When ScPt9Sn2 (P4/mmm, tetragonal) is calculated with DFT (r2SCAN), the per-atom electron population of the occupied Sn(5p) states is 2.5 and the centroid of the occupied Sn 5p PDOS (EF = 0) is -5.32 eV.

We ran r²SCAN+U on NiCo3(PO4)4 (Pm, monoclinic) and found that its per-atom electron population of the occupied O(2p) states is 5.0 and its O 2p-band center vs. VBM (occupied states) is -2.99 eV.